formula	space group	functional	result
Sc2Hf3N4	P-3m1, #164	DFT-PBEsol	cell volume (9 atoms) 112.7 Å³; volume per atom 12.52 Å³
Ti	I4/mmm, #139	GFN1-xTB (tight binding)	cell volume (2 atoms) 37.12 Å³
ordered SrTe0.5S0.5	P4/mmm, #123	DFT-PBEsol	cell volume (4 atoms) 127.0 Å³
ordered Zr0.25Hf0.75Si	Pmm2, #25	DFT-PBE	cell volume 143.1 Å³; number of atoms in the cell 8